Calculated properties

Task: estimate the HSE03+SOC result for PtCdAgZn (space group P4mm) (remark: doubtful: it relaxed to a cell whose proportions differ from the given one's by over 8%).
Answer: conventional cell volume (4 atoms) 68.21 Å³

Q: What does DFT-r2SCAN give for SnSi5N8 (space group Pm)?
A: The conventional cell volume is 158.2 Å³ and the number of formula units Z is 1.

Task: estimate the DFT (LDA) result for Ga4P3N (space group Amm2).
Answer: conventional cell volume 277.1 Å³, number of atoms in the cell 16 and volume per atom 17.32 Å³

Q: What does r²SCAN+D3(BJ)-ATM give for Cd2Ta2O7 (space group Fd-3m)?
A: The conventional cell volume is 1116 Å³ and the number of atoms in the cell is 88.

Task: estimate the DFT-PBE result for Si-I.
Answer: conventional cell volume (8 atoms) 163.5 Å³ and volume per atom 20.43 Å³

Q: What does TM give for InScTe (space group P4/nmm)?
A: The conventional cell volume (6 atoms) is 172.0 Å³.

Q: What does DFT-HSE06 give for GaAl2P2Sb (space group Cm)?
A: The conventional cell volume (Z = 2) is 276.7 Å³ and the volume per atom is 23.06 Å³.

Task: estimate the DFT-r2SCAN result for TiRuGe (space group P-62m).
Answer: conventional cell volume 134.3 Å³, number of formula units Z 3 and volume per atom 14.93 Å³

Q: What does DFT-r2SCAN give for Sc4GeS3 (space group Pnnm)?
A: The conventional cell volume is 300.3 Å³ and the number of formula units Z is 2.

Task: estimate the vdW-DF3-opt2 result for CsHg (space group P-1).
Answer: conventional cell volume 371.2 Å³ and number of formula units Z 4

Q: What does DFT-r2SCAN give for Ag9GaAl2 (space group P4/mmm)?
A: The conventional cell volume (12 atoms) is 200.8 Å³ and the volume per atom is 16.73 Å³.

Task: estimate the DFT-r2SCAN result for MnP-type PtGe.
Answer: conventional cell volume 131.4 Å³ and number of formula units Z 4

Q: What does DFT-r2SCAN give for Rh8Ir2Pt (space group C2/m)?
A: The conventional cell volume is 306.7 Å³ and the number of atoms in the cell is 22.

Task: estimate the DFT-r2SCAN result for W5Ag3 (space group C2/m).
Answer: conventional cell volume 261.6 Å³ and number of atoms in the cell 16

Task: estimate the DFT-PBEsol result for MgSnAs2 (space group R3m).
Answer: conventional cell volume (hexagonal axes, 12 atoms) 337.8 Å³

Q: What does DFT-PBE give for SiO2 (space group Fd-3m)?
A: The conventional cell volume (Z = 8) is 415.4 Å³ and the volume per atom is 17.31 Å³.